Calculated properties

When LiCuZnSnS4 (space group I-4) is calculated with r2SCAN+rVV10, the magnetic moment is 0.0 μ_B/atom.

We ran r2SCAN with HSE06 band edges on substitutional cobalt on the zinc site in CuZn2AlSe4 (space group I-42m) and found that its E_ZPL (hole capture, initial charge -1) is 1.95 eV, its relaxation energy E_rel (hole capture, initial charge -1) is 0.18 eV, its average phonon energy for hole capture in charge state -1 is 27 meV, its lower-bound Huang-Rhys factor for capture of a hole by the defect with charge -1 is 6.7, its classical energy barrier for hole capture by multiphonon emission at charge -1 is 4.30 eV and its peak photon energy emitted if hole capture by the -1 charge state is radiative is 1.77 eV.

When RbEuGeS4 (space group P21) is calculated with r2SCAN+rVV10, the ρ × λ (worst axis) is 622 ×10⁻¹⁶ Ω m² and the transport spin polarization is 99 %.

When RbNbTe2 (space group P63/mmc) is calculated with r2SCAN+rVV10, the incompressibility is 48 GPa.

We ran r²SCAN on Sc3PdAl2 (space group P4/mmm) and found that its interband contribution to ε2 at 0.5 eV is 20, its interband contribution to ε2 at 0.75 eV is 37, its interband contribution to ε2 at 1 eV is 32, its interband contribution to ε2 at 1.25 eV is 31, its interband contribution to ε2 at 1.5 eV is 28 and its interband contribution to ε2 at 2 eV is 22.

We ran r2SCAN+rVV10 on RbAgPu2S4 (space group Cmcm) and found that its energy above hull (E_hull) is 14 meV/atom, its cohesive energy Ec is 4.64 eV per atom, its theoretical density is 6.63 g/cm3 and its formation energy with SOC is -1.655 eV per atom.

When trigonal ZrTe2(0001)/rhombohedral InSe(0001) is calculated with r2SCAN+rVV10 (remark: this method failed a lab check: work of separation), the interface separation energy is 0.291 J/m^2.

We ran r2SCAN+rVV10 and r2SCAN on MgHg2Se2S (space group Cmc21) and found that its dimensionless Fröhlich coupling strength for electrons is 0.573, its conduction-band polaron binding energy is 12 meV, its electron polaron mass is 0.11 m_0, its hole Fröhlich parameter αh is 1.36, its polaron binding energy for holes is 28 meV and its average LO phonon energy is 21 meV.

We ran r²SCAN on HfCuZn11 (space group C2/m) and found that its interband contribution to ε2 at 0.5 eV is 74, its interband contribution to ε2 at 0.75 eV is 56, its interband contribution to ε2 at 1 eV is 44, its interband contribution to ε2 at 1.25 eV is 30, its interband contribution to ε2 at 1.5 eV is 24 and its interband contribution to ε2 at 2 eV is 24.

We ran a dielectric-dependent hybrid + spin-orbit coupling on the β-(Al0.375Ga0.625)2O3/β-Al1.5In0.25Ga0.25O3 heterojunction on β-Ga2O3(−201) (remark: this method failed a lab check: barrier for holes) and found that its barrier height for holes going from β-(Al0.375Ga0.625)2O3 to β-Al1.5In0.25Ga0.25O3 is 0.0783 eV.

We ran r²SCAN on Ti5N4 (space group I4/m) (no spin) and found that its theoretical density is 5.19 g/cm3, its cohesive energy Ec is 6.54 eV per atom and its density of states at the Fermi level is 0.591 per eV per atom.

When Ga7Al5 (space group C2/m) is calculated with r²SCAN, the shortest Ga–Al distance is 2.79 Å and the Ga–Ga nearest-neighbor distance is 2.82 Å.

When HgGaF4 (space group P-1) is calculated with HSE06+D3(BJ) (remark: doubtful), the harmonic average of the effective mass of holes over crystal directions is 1.108 m_0.

We ran r2SCANh on Hg2Ge2AsP3 (space group C2) and found that its magnetic moment is 0.0 μ_B/atom.

We ran r²SCAN on Ti3VC4 (space group Cmmm) and found that its line resistivity at 8 nm linewidth and 300 K (square cross-section, r2SCAN with any spin-orbit coupling correction) is 28.2 μΩ·cm, its Drude relaxation time at 300 K is 9.1 fs, its phonon contribution to the resistivity at 77 K from Ziman's formula with the r2SCAN functional and any spin-orbit coupling (SOC) correction is 1.81 μΩ·cm, its plasma energy ħω_p (r2SCAN) is 4.65 eV, its relative increase in electron-phonon resistivity with temperature at 300 K in r²SCAN (spin-orbit correction included, if any) is 0.469 % per K and its r2SCAN electrical resistivity anisotropy ratio (max/min, including any SOC correction) is 1.29.

When alpha-cupric pyrophosphate is calculated with r²SCAN, the stiffness coefficient c44 is 82.9 GPa, the stiffness coefficient c55 is 68.9 GPa, the stiffness coefficient c66 is 28.8 GPa, the stiffness coefficient c15 is 20.8 GPa, the stiffness coefficient c25 is 36.8 GPa and the stiffness coefficient c35 is 72.7 GPa.

When Y2Ta4Al3C3 (space group C2/c) is calculated with r²SCAN, the DOS at the Fermi level (SOC included) is 0.44 per eV per atom and the cohesive energy with SOC is 6.64 eV per atom.

We ran PBEsol on CrNi4 (space group I4/m) (on the lattice of WNi4) and found that its min. optical phonon freq. at Γ (imag. as negative) is 181.8 cm⁻¹.

We ran HSE06 on Tl2RuBr6 (space group C2/m) and found that its theoretical direct band gap is 1.48 eV.

We ran r2SCAN+rVV10 on Rb2TeSe (space group Pnma) and found that its mean Bader basin volume V_Bader of Rb is 29.7 Å³, its mean Bader basin volume V_Bader of Te is 51.1 Å³ and its mean Bader basin volume V_Bader of Se is 38.6 Å³.

When RhIrP6 (space group C2/m) is calculated with r²SCAN, the ε1 at 633 nm is 18 and the Im(ε) at 633 nm is 1.6.

We ran r²SCAN on Ti6GaAl (space group P-6m2) and found that its magnetic moment is 0.0 μ_B/atom.

When Ba2CuAu6In (space group C2/m) is calculated with r²SCAN, the DOS at the Fermi level (SOC included) is 0.40 per eV per atom.

We ran r2SCAN with HSE06 band edges on a vacant oxygen site in RbDyO2 (space group R-3m) (remark: further charges may be stable) and found that its no. of unpaired electrons for defect charge +2 is 0.00, its no. of unpaired electrons for defect charge +1 is 1 and its no. of unpaired electrons for defect charge 0 is 0.00.

When La2YO3 (space group P-3m1) is calculated with r²SCAN, the superconducting critical temperature Tc at μ* = 0.10 is 12 K and the superconducting critical temperature Tc at μ* = 0.16 is 8.0 K.

When AgIn2AsTe2 (space group I-4m2) (at 300 K) is calculated with r2SCAN+rVV10, the κ_lat is 2.0 W/mK, the lattice thermal conductivity κl in the absence of isotopic disorder is 2.0 W/mK, the κL at 100 nm grain size is 1.4 W/mK, the phononic thermal diffusivity is 1.6 mm²/s, the constant-volume volumetric heat capacity ρc_v is 1.27 MJ/(m³ K) and the anharmonic linewidth/frequency (heat-capacity-weighted, %) is 4.7.

We ran HSE06+D3 on a sheet of InSeF (space group C2/m) (2 layers) and found that its cleaving energy is 0.2 J/m^2.

We ran HSE06 on ZrAu4 (space group I4/m) and found that its DOS near EF (about ±0.2 eV) is 0.266 states/eV per atom.

We ran HSE06 + spin-orbit coupling on holes in CaAgBi (space group P63mc) and found that its maximum power factor per unit relaxation time (PF/τ) at 300 K is 0.80 ×10¹⁰ W/(m K² s), its maximum power factor per unit relaxation time (PF/τ) at 600 K is 2.6 ×10¹⁰ W/(m K² s) and its maximum power factor per unit relaxation time (PF/τ) at 900 K is 5.7 ×10¹⁰ W/(m K² s).

When Zr3CoZn (space group P4/mmm) is calculated with r²SCAN (remark: the magnetic order is undecided), the largest site-resolved magnetic moment is 1.58 μB, the μ_0M_s is 0.00 T, the abs((N_↑ − N_↓)/(N_↑ + N_↓)) at EF is 0.00 % and the ferromagnetic stabilization energy relative to the lowest competing magnetic order is -1 meV per magnetic atom.

When Ni4AuZn3 (space group Pmma) is calculated with r²SCAN, the mean Bader effective charge QB of Ni is -0.07 e, the mean Bader effective charge QB of Au is -0.65 e and the mean Bader effective charge QB of Zn is 0.30 e.

We ran PET-OMAD-S (machine-learned potential) on SrAl2SiSn (space group P3m1) (remark: without LO-TO splitting) and found that its highest Γ-point phonon frequency is 317 cm⁻¹.